Calculated properties

## triclinic C₁₀H₂₄Cl₃CuN (P1̄)
r2SCAN+rVV10 shifted to the HSE06 gap results
refractive index at 589 nm (at 20° from a): 1.60
refractive index at 589 nm (at 37° from c): 1.69
refractive index at 589 nm (at 50° from b): 1.74

## monoclinic K₂Tl₃NpS₆ (C2/m)
r2SCAN+rVV10 shifted to the HSE06 gap results
refractive index at 589 nm (along b): 3.08
refractive index at 589 nm (at 8° from a): 3.17
refractive index at 589 nm (nearly perpendicular to the ab plane): 3.95

## triclinic C₁₀H₁₁ClO₂ (P1̄)
r2SCAN+rVV10 shifted to the HSE06 gap results
refractive index at 589 nm (at 38° from a): 1.59
refractive index at 589 nm (at 47° from b): 1.82
refractive index at 589 nm (at 43° from c): 2.04

## trigonal PbInPuCl₆ (P3̄1c)
r2SCAN+rVV10 shifted to the HSE06 gap results
refractive index at 589 nm (across c): 1.88
refractive index at 589 nm (along c): 1.83

## mullite-type Bi₂Fe₄O₉
r2SCAN+U shifted to the HSE06 gap results
refractive index at 589 nm (along a): 2.29
refractive index at 589 nm (along b): 2.28
refractive index at 589 nm (along c): 2.23

## monoclinic Sr₂CoPN (P2₁/m)
r2SCAN shifted to the HSE06 gap results
refractive index at 589 nm (along c): 2.74
refractive index at 589 nm (perpendicular to the bc plane): 3.27
refractive index at 589 nm (along b): 5.32

## monoclinic Rb₃NaFe₂Cl₈ (C2/m)
r2SCAN+U+rVV10 shifted to the HSE06 gap results
refractive index at 589 nm (at 11° from a): 1.64
refractive index at 589 nm (along b): 1.64
refractive index at 589 nm (at 11° from c): 1.68

## trigonal CaAlSiH (P3m1)
r2SCAN shifted to the HSE06 gap results
refractive index at 589 nm (across c): 4.58
refractive index at 589 nm (along c): 4.11

## rhombohedral BaBi₂Al₂O₇ (R32)
r2SCAN shifted to the HSE06 gap results
refractive index at 589 nm (across c): 1.93
refractive index at 589 nm (along c): 1.85

## monoclinic C₄H₄Li₂O₆ (Cc)
r2SCAN+rVV10 shifted to the HSE06 gap results
refractive index at 589 nm (at 18° from c): 1.51
refractive index at 589 nm (along b): 1.63
refractive index at 589 nm (at 22° from a): 1.64

## BaHfS3 (C2/m)
r2SCAN+rVV10 shifted to the HSE06 gap results
refractive index at 589 nm (along b): 2.47
refractive index at 589 nm (at 24° from a): 2.49
refractive index at 589 nm (at 14° from c): 3.93

## Cd3PI2Cl (Pm)
r2SCAN+rVV10 shifted to the HSE06 gap results
refractive index at 589 nm (at 12° from a): 2.35
refractive index at 589 nm (at 14° from c): 2.41
refractive index at 589 nm (along b): 2.42

## orthorhombic Fe₂CrO₅ (Cmcm)
r2SCAN+U shifted to the HSE06 gap results
refractive index at 589 nm (along a): 2.52
refractive index at 589 nm (along b): 2.61
refractive index at 589 nm (along c): 2.86

## Ba3InBi3 (P63/m)
r2SCAN shifted to the HSE06 gap + SOC results
refractive index at 589 nm (across c): 3.55
refractive index at 589 nm (along c): 2.94

## AgIn3Se5 (P1)
r2SCAN+rVV10 shifted to the HSE06 gap results
refractive index at 589 nm (nearly perpendicular to the ac plane): 2.95
refractive index at 589 nm (at 26° from a): 2.96
refractive index at 589 nm (at 3° from c): 3.02

## triclinic C₁₁H₆F₅NO₂ (P1̄)
r2SCAN+rVV10 shifted to the HSE06 gap results
refractive index at 589 nm (at 18° from a): 1.47
refractive index at 589 nm (nearly perpendicular to the ac plane): 1.80
refractive index at 589 nm (at 18° from c): 2.10

## orthorhombic Ba₂ZnAs₂ (Cmc2₁)
r2SCAN+rVV10 shifted to the HSE06 gap results
refractive index at 589 nm (along a): 3.52
refractive index at 589 nm (along b): 3.58
refractive index at 589 nm (along c): 3.51

## tetragonal BaHfSeS₂ (P4/mmm)
r2SCAN+rVV10 shifted to the HSE06 gap results
refractive index at 589 nm (across c): 3.45
refractive index at 589 nm (along c): 3.41

## TiP2O7 (P21/c)
r2SCAN shifted to the HSE06 gap results
refractive index at 589 nm (along b): 1.80
refractive index at 589 nm (nearly perpendicular to the ab plane): 1.80
refractive index at 589 nm (at 5° from a): 1.85

## MgPtNpO6 (P-31c)
r2SCAN shifted to the HSE06 gap results
refractive index at 589 nm (across c): 2.61
refractive index at 589 nm (along c): 2.23

## triclinic Tl₂MnScO₆ (P1)
r2SCAN shifted to the HSE06 gap results
refractive index at 589 nm (at 67° from b): 2.28
refractive index at 589 nm (at 21° from c): 2.44
refractive index at 589 nm (at 20° from a): 2.58

## orthorhombic MgVO₃ (Pnma)
r2SCAN+U shifted to the HSE06 gap results
refractive index at 589 nm (along a): 3.13
refractive index at 589 nm (along b): 2.46
refractive index at 589 nm (along c): 3.04

## triclinic C₁₄H₁₂CoN₂O₁₀ (P1̄)
r2SCAN+rVV10 shifted to the HSE06 gap results
refractive index at 589 nm (at 51° from a): 1.48
refractive index at 589 nm (at 23° from b): 1.91
refractive index at 589 nm (at 35° from c): 1.98

## monoclinic RbNpCl₅ (C2/c)
r2SCAN+rVV10 shifted to the HSE06 gap results
refractive index at 589 nm (at 14° from c): 1.72
refractive index at 589 nm (along b): 1.81
refractive index at 589 nm (at 39° from a): 1.82

## rhombohedral Li₇NpSe₆ (R3)
r2SCAN shifted to the HSE06 gap results
refractive index at 589 nm (across c): 2.68
refractive index at 589 nm (along c): 2.40

## orthorhombic SrIn₂NpF₈ (Pmmm)
r2SCAN shifted to the HSE06 gap results
refractive index at 589 nm (along a): 1.94
refractive index at 589 nm (along b): 1.83
refractive index at 589 nm (along c): 1.87

## K6MnS4 (P63mc)
r2SCAN+rVV10 shifted to the HSE06 gap results
refractive index at 589 nm (across c): 1.95
refractive index at 589 nm (along c): 1.93

## In2ZrSe3 (P21/m)
r2SCAN+rVV10 shifted to the HSE06 gap results
refractive index at 589 nm (at 38° from c): 4.13
refractive index at 589 nm (along b): 4.51
refractive index at 589 nm (at 28° from a): 4.20

## monoclinic PdV₃O₉ (C2/c)
r2SCAN shifted to the HSE06 gap results
refractive index at 589 nm (nearly perpendicular to the bc plane): 2.61
refractive index at 589 nm (along b): 2.80
refractive index at 589 nm (at 9° from c): 3.27

## rhombohedral Sr₃CaMnO₆ (R3̄c)
r2SCAN+U shifted to the HSE06 gap results
refractive index at 589 nm (across c): 2.06
refractive index at 589 nm (along c): 2.11

## monoclinic Ca₂ZnSb₂ (P2₁/c)
r2SCAN+rVV10 shifted to the HSE06 gap results
refractive index at 589 nm (at 39° from c): 4.20
refractive index at 589 nm (at 39° from a): 4.52
refractive index at 589 nm (along b): 4.68

## triclinic C₁₂H₁₄CuF₃O₂ (P1̄)
r2SCAN+rVV10 shifted to the HSE06 gap results
refractive index at 589 nm (at 4° from a): 1.53
refractive index at 589 nm (at 52° from b): 1.75
refractive index at 589 nm (at 36° from c): 1.92